{"formula": "NbPS", "sg": "Immm, orthorhombic", "xc": "PET-MAD-S 1.6 (machine-learned potential)", "cell volume (Z = 4) [Å³]": 195.4}